Computed values

With HSE06, we obtain for the (1 1 0) facet of CuNb<sub>5</sub> (P4/mmm) (thickness t = 9.3 Å) an electronic density of states near the Fermi level (within about 0.2 eV) of 0.700 states/eV per atom.
With r2SCAN+SOC, we obtain for IrCo<sub>2</sub> (P-6m2) (remark: not the ground state) an electronic density of states near the Fermi level (within about 0.2 eV) of 0.874 states/eV per atom, a largest on-site spin moment of 2.002 μ_B and a largest single-atom μ<sub>orb</sub> (magnitude) of 0.098 μ_B.
With LDA, we obtain for MoTiGe<sub>2</sub>Si<sub>2</sub> (Amm2) (-1% [001] uniaxial strain) an electronic density of states near the Fermi level (within about 0.2 eV) of 0.429 states/eV per atom, a strain energy of 1.489 meV/atom and a longitudinal stress in uniaxial tension (+) or compression (−) of -3.326 GPa.
Calculations on a (110) film of MgRuGa (about 14 Å thick, with In for the outermost Ga) with HISS yield an electronic density of states near the Fermi level (within about 0.2 eV) of 0.360 states/eV per atom.
With LDA, we obtain for ZrHf3Si3Ge (Pm) (on the lattice of ZrTi3Si3Ge) an electronic density of states near the Fermi level (within about 0.2 eV) of 0.244 states/eV per atom.
Calculations on HfNb<sub>5</sub> (C2/m) (cell parameters taken from Nb<sub>5</sub>V) with PBEsol yield an electronic density of states near the Fermi level (within about 0.2 eV) of 1.450 states/eV per atom.
With PBEsol, we obtain for D019 SnV<sub>3</sub> (-1% isotropic strain within the (0001) plane) an electronic density of states near the Fermi level (within about 0.2 eV) of 1.395 states/eV per atom, a strain energy of 2.870 meV/atom and an average in-plane stress (σ<sub>xx</sub> + σ<sub>yy</sub>)/2 (tensile > 0) of -2.930 GPa.
Calculations on the (0 0 1) facet of InAg<sub>8</sub>Au<sub>2</sub> (C2/m) (thickness t = 12.5 Å) with AM05 yield an electronic density of states near the Fermi level (within about 0.2 eV) of 0.266 states/eV per atom.